With DFT (r2SCAN), we obtain for Ta8Ni3Pt (space group P422) a cell volume V of 191.9 Å³ and a number of formula units Z of 1.
With DFT (r2SCAN), we obtain for ordered Hf₀.₅Zr₀.₂₅Ti₀.₂₅O₂ (space group P4̄2m, no. 111) a cell volume V (12 atoms) of 128.5 Å³ and a volume per atom of 10.71 Å³.